Simulation summary

We ran DFT-HSE06 on the N_B defect in La3BO3N2 (space group Pnma) (remark: further charges may be stable) and found that its trap level Et − Ev (2+/0) is 1.18 eV and its trap depth Ec − Et (2+/0) is 0.97 eV.
When Ba on Sn's site in Ba3Sn2O7 (space group I4/mmm) is calculated with r2SCAN with HSE06 band edges (remark: further charges may be stable), the no. of unpaired e⁻ (charge +2) is 0.00, the no. of unpaired e⁻ (charge +1) is 1, the no. of unpaired e⁻ (charge -1) is 1 and the no. of unpaired e⁻ (charge -2) is 0.00.
When MoRhP (space group P-62m) is calculated with DFT-r2SCAN, the lightness (L*) is 76, the a* value is 5, the CIE 1976 b* coordinate is 0.00 and the metric chroma C*ab is 5.
When YZnAl2 (space group Cmcm) is calculated with DFT-r2SCAN, the ΔHf is -0.40 eV atom⁻¹.
We ran HSEsol on AgIn2AsS2 (space group I-4m2) and found that its calculated energy band gap is 0.74 eV.
When Cu2CdSiSe2S2 (space group Fmm2) is calculated with DFT-r2SCAN (remark: signs depend on the cell's orientation), the piezoelectric polarisation per unit strain, e15 is -0.21 C m⁻², the piezoelectric polarisation per unit strain, e24 is 0.28 C m⁻², the piezoelectric polarisation per unit strain, e31 is -0.05 C m⁻², the piezoelectric polarisation per unit strain, e32 is 0.23 C m⁻² and the piezoelectric polarisation per unit strain, e33 is 0.16 C m⁻².
We ran DFT-r2SCAN on Sr8IrIn2 (space group C2/m) and found that its elastic stiffness constant C44 is 12.4 GPa, its elastic stiffness constant C55 is 10.7 GPa, its elastic stiffness constant C66 is 14.9 GPa, its elastic stiffness constant C15 is -5.1 GPa, its elastic stiffness constant C25 is 2.7 GPa and its elastic stiffness constant C35 is -2.5 GPa.
When Fe5Ga2Si (space group I4/mmm) is calculated with DFT-r2SCAN, the incompressibility is 154 GPa.
We ran LDA (VWN) on Mn4Ni5 (space group I4/mmm) (+3% biaxial strain in the (001) plane) (remark: not the ground state) and found that its net magnetization is 1.56 μ_B/atom.
We ran r2SCAN+rVV10 on tantalum oxytribromide (space group C2/m) (remark: without LO-TO splitting) and found that its highest phonon wavenumber at q = 0 (without LO–TO splitting) is 448 cm^-1.
We ran r2SCAN with HSE06 band edges on the Al_Ge defect in SrCu2GeS4 (space group P3221) (in the growth that favours it most) and found that its E_form (EF at midgap) is -0.11 eV.
When CrAm2TaO6 (space group C2/m) is calculated with r2SCAN+U, the nearest-neighbour Cr–O distance is 1.99 Å, the nearest-neighbour Ta–O distance is 2.00 Å and the nearest-neighbour Am–O distance is 2.49 Å.